DFT-r2SCAN run on intermetallic Ba₂Sr₈Mg (C2/m) finished: Fermi-surface rms average of vF = 2.64 ×10⁵ m/s, largest principal value of ωp = 1.54 eV